| formula | symmetry | theory | reflectance (λ = 450 nm) [%] | reflectance (λ = 550 nm) [%] | reflectance (λ = 633 nm) [%] | reflectance (λ = 650 nm) [%] |
|---|---|---|---|---|---|---|
| Mg4TiZn5 | P4/mmm, #123 | r²SCAN | 71 | 76 | 72 | 72 |